Computed values

compound	symmetry	system	method	relative energy vs. the sphalerite-type polymorph [meV atom⁻¹]
4H-ZnS	P63mc	started as P63mc	PW91	1.61